Simulation summary

| formula | symmetry | theory | result |
|---|---|---|---|
| TlLiCl4 | C2/m | rVV10 | unit cell volume (Z = 2) 289.9 Å³ |
| hcp Zn | - | r²SCAN | unit cell volume (2 atoms) 28.73 Å³ |
| NaN5 | Amm2 | r²SCAN | cell volume 164.8 Å³; number of formula units Z 2 |
| NiCo3Y4 | Cc | r²SCAN | unit cell volume (Z = 8) 1324 Å³ |